tetragonal Ir<sub>5</sub>MoV<sub>4</sub> in P4/mmm; r2SCAN; convex hull distance ΔE<sub>hull</sub>: 46 meV per atom; E<sub>coh</sub>: 6.50 eV/atom; density of states at the Fermi level: 0.76 per eV per atom; band-structure Sommerfeld coefficient γ<sub>band</sub>: 17.9 mJ/(mol K²); density: 15.01 g/cm³; formation energy E<sub>f</sub> calculated with spin–orbit coupling (SOC): -0.508 eV/atom
hexagonal Co<sub>6</sub>MgAs<sub>3</sub>P in P-6m2; r2SCAN; convex hull distance ΔE<sub>hull</sub>: 42 meV per atom; E<sub>coh</sub>: 4.11 eV/atom; density of states at the Fermi level: 0.31 per eV per atom; band-structure Sommerfeld coefficient γ<sub>band</sub>: 8.1 mJ/(mol K²); density: 7.76 g/cm³
monoclinic Co<sub>5</sub>Si in C2/m; r2SCAN; convex hull distance ΔE<sub>hull</sub>: 39 meV per atom; E<sub>coh</sub>: 4.84 eV/atom; density of states at the Fermi level: 0.65 per eV per atom; band-structure Sommerfeld coefficient γ<sub>band</sub>: 9.12 mJ/(mol K²); density: 8.27 g/cm³
monoclinic NiAgSe<sub>4</sub> in P2/c; r2SCAN; convex hull distance ΔE<sub>hull</sub>: 84 meV per atom; E<sub>coh</sub>: 3.06 eV/atom; density of states at the Fermi level: 0.73 per eV per atom; band-structure Sommerfeld coefficient γ<sub>band</sub>: 10.26 mJ/(mol K²); density: 6.23 g/cm³